Calculated properties

La2Ru5B4 [Fmmm, No. 69] was studied in r2SCAN meta-GGA, where its formation energy equals -0.5 eV/atom.
ZrCu2Si2 [I4/mmm] was studied in HSE06 hybrid DFT (remark: doubtful: it includes the strain energy of another functional's geometry), where its formation energy equals -0.5 eV/atom.
NbAl3 [Pm-3m, No. 221] was studied in PET-OMAD-S (machine-learned potential), where its formation energy equals -0.2 eV/atom. In experiments on NbAl3 (I4/mmm), the formation enthalpy is -28.4 kcal/mol (298 K).
Within PET-OMat-S (machine-learned potential), Ti3MoSi2 [P-3m1, No. 164] is found to have a formation energy of -0.6 eV/atom.